Computed values

1L-ZrS2 on a Co(0001) electrode | r²SCAN+rVV10 with HSE06 band edges (remark: this method failed a lab check: a barrier's change between two contacts, against spectra) | n-SBH: 0.40 eV | p-SBH: 1.586 eV
cubic BaNi3As3 (Pm-3n, no. 223) | r2SCAN | L*: 85 | colour parameter a*: -3 | CIE 1976 b* coordinate: 15 | metric chroma C*ab: 16
tetragonal NaBaSF (P4/nmm, no. 129), +3.6% uniaxial deformation along [001] | MACE-MPA-0 (machine-learned potential) | mean atomic volume: 23.6 Å³/atom
crystalline MoWC2 on amorphous ZrO2 with 7 O/nm² between them | r²SCAN with HSE06 band edges (remark: a learned potential made the glass; doubtful) | p-SBH: 3.697 eV